DFT results

Compound	Symmetry	Functional	Result
orthorhombic ordered YSb<sub>0.2</sub>P<sub>0.8</sub>	Immm	SevenNet-0 (machine-learned potential)	cell volume V (20 atoms) 486.4 Å³; volume per atom 24.32 Å³
Ni9SiSb2	P4/mmm	DFT (r2SCAN)	cell volume V (12 atoms) 142.2 Å³